Task: estimate the r²SCAN+rVV10 result for tin dibromide (Pnma, orthorhombic).
Answer: volume of the conventional unit cell 374.0 Å³ and number of atoms in the cell 12

Q: What does CHGNet 0.3.0 (machine-learned potential) give for InAl7N8 (P3m1)?
A: The volume of the conventional unit cell (16 atoms) is 180.1 Å³ and the volume per atom is 11.25 Å³.

Task: estimate the r2SCAN result for Ba<sub>3</sub>Pb<sub>2</sub>Si<sub>2</sub> (Immm, orthorhombic).
Answer: volume of the conventional unit cell (Z = 2) 486.8 Å³

Q: What does MACE-MPA-0 (machine-learned potential) give for Ge<sub>2</sub>Sc<sub>2</sub>Se<sub>2</sub>Te<sub>3</sub> (Cm, monoclinic)?
A: The volume of the conventional unit cell is 498.3 Å³ and the number of formula units Z is 2.

Q: What does vdW-DF give for Nb<sub>5</sub>WCo<sub>4</sub> (P4/mmm, tetragonal)?
A: The volume of the conventional unit cell is 153.6 Å³ and the number of atoms in the cell is 10.

Q: What does TM give for MnRhTe (F-43m, cubic)?
A: The volume of the conventional unit cell is 222.9 Å³ and the number of formula units Z is 4.

Q: What does r2SCAN give for SrNbO<sub>3</sub> (I4/mcm, tetragonal)?
A: The volume of the conventional unit cell is 261.9 Å³, the number of atoms in the cell is 20 and the volume per atom is 13.10 Å³.

Task: estimate the PBE result for La<sub>2</sub>Ag<sub>4</sub>PbGa (R-3m, rhombohedral).
Answer: volume of the conventional unit cell (hexagonal axes, Z = 3) 572.9 Å³

Task: estimate the HSE06 result for CaPd<sub>2</sub>Pt<sub>2</sub>Ag (Imm2, orthorhombic).
Answer: volume of the conventional unit cell (12 atoms) 213.4 Å³

Task: estimate the optB88-vdW result for zinc-blende SiGe.
Answer: volume of the conventional unit cell 176.9 Å³ and number of atoms in the cell 8

Q: What does MACE-MPA-0 (machine-learned potential) give for MgTe (Fm-3m)?
A: The volume of the conventional unit cell is 214.7 Å³ and the number of atoms in the cell is 8.

Task: estimate the r²SCAN+rVV10 result for LiMgBeInTe4 (I-4).
Answer: volume of the conventional unit cell 477.0 Å³ and number of atoms in the cell 16

Q: What does PBE give for Ti<sub>2</sub>CrN<sub>3</sub> (P-3m1, trigonal)?
A: The volume of the conventional unit cell (Z = 1) is 55.94 Å³.

Q: What does PBEsol give for CuRuIrNi (F-43m, cubic)?
A: The volume of the conventional unit cell (16 atoms) is 202.0 Å³.

Q: What does PBEsol give for TaNbN<sub>2</sub> (P3m1, trigonal)?
A: The volume of the conventional unit cell is 102.4 Å³ and the number of formula units Z is 2.

Task: estimate the PBEsol result for KNbS<sub>2</sub> (P-6m2, hexagonal).
Answer: volume of the conventional unit cell (4 atoms) 77.95 Å³

Task: estimate the LDA result for ε-elemental iron.
Answer: volume of the conventional unit cell (2 atoms) 19.14 Å³

Q: What does r²SCAN+rVV10 give for Ag<sub>2</sub>MgGeTe<sub>4</sub> (I-42m, tetragonal)?
A: The volume of the conventional unit cell is 503.2 Å³, the number of atoms in the cell is 16 and the volume per atom is 31.45 Å³.

Q: What does WC give for KAlSbH (R3m)?
A: The volume of the conventional unit cell (hexagonal axes) is 308.2 Å³ and the number of atoms in the cell is 12.

Task: estimate the r²SCAN+rVV10 result for ZrTiO4 (I41/a).
Answer: volume of the conventional unit cell (24 atoms) 256.1 Å³

Task: estimate the LDA result for Mn<sub>2</sub>CuGe (P4/mmm, tetragonal).
Answer: volume of the conventional unit cell (4 atoms) 46.77 Å³

Task: estimate the PBE result for rosiaite-type strontium metaantimonate.
Answer: volume of the conventional unit cell 136.1 Å³ and number of atoms in the cell 9

Task: estimate the PBEsol result for Zn<sub>2</sub>SSe (P-4m2, tetragonal).
Answer: volume of the conventional unit cell 82.96 Å³ and number of formula units Z 1

Task: estimate the PET-OMat-S+D3(BJ) (machine-learned potential) result for NaNbN2 (R-3m).
Answer: volume of the conventional unit cell (hexagonal axes) 142.1 Å³, number of atoms in the cell 12 and volume per atom 11.84 Å³